When Np2Pt2Sn intermetallic (space group P4/mbm) is calculated with DFT (LDA) (remark: another spin order may be lower), the net moment is 7.04 μB per formula unit.